According to GGA-PBEsol, In2GaAs3 [P3m1] has a conventional cell volume of 158.4 Å³ and a number of atoms in the cell of 6.